Q: What does vdW-DF2 give for V2OF4 (space group C2/c) (remark: other calculations of this phase find no net moment)?
A: The net magnetic moment is 4.00 μB/formula unit.

Task: estimate the DFT (PBE) result for Sc3Ru2CoGe3 (space group Amm2).
Answer: net magnetic moment 0.00 μB/formula unit

Task: estimate the AM05 result for CaO4Ru (space group I4_1/a).
Answer: net magnetic moment 0.00 μB/formula unit

Task: estimate the DFT-LDA result for Co9Fe2Pd (space group P3m1) (remark: another spin order may be lower).
Answer: net magnetic moment 18.98 μB/formula unit

Task: estimate the r2SCAN meta-GGA result for ReSi10W4 (space group I4/mmm).
Answer: net magnetic moment 0.00 μB/formula unit

Q: What does PBE+U give for Bi2GaGd (space group I-42d)?
A: The net magnetic moment is 0.00 μB/formula unit.

Q: What does r2SCAN meta-GGA give for PrRhGe3 (space group I4mm) (remark: 4f moments left out)?
A: The net magnetic moment is 0.00 μB/formula unit.

Q: What does r²SCAN+rVV10 give for α-titanium aluminum carbide 312?
A: The net magnetic moment is 0.00 μB/formula unit.

Q: What does RPBE give for EuGeK2Se5 (space group P2_1/c) (remark: it relaxed far from the starting structure)?
A: The net magnetic moment is 6.99 μB/formula unit.

Q: What does r²SCAN+rVV10 give for Au3S3Y (space group R-3)?
A: The net magnetic moment is 0.00 μB/formula unit.

Task: estimate the DFT (PBE) result for F6K2MoNa (space group Fm-3m).
Answer: net magnetic moment 3.0 μB/formula unit

Q: What does r2SCAN meta-GGA give for Al3FeZr2 (space group P6_3/mmc)?
A: The net magnetic moment is 0.00 μB/formula unit.

Q: What does DFT (PBEsol) give for Zn2Mn2AsSb (space group P4mm)?
A: The net magnetic moment is 0.24 μB/formula unit.

Task: estimate the DFT-LDA result for B1 plutonium monoantimonide (remark: other calculations of this phase find no net moment).
Answer: net magnetic moment 5.00 μB/formula unit

Q: What does r²SCANh give for Be8CaN6 (space group P-6)?
A: The net magnetic moment is 0.00 μB/formula unit.

Q: What does r²SCAN+rVV10 give for C6FeN6Sn2 (space group P-3)?
A: The net magnetic moment is 0.00 μB/formula unit.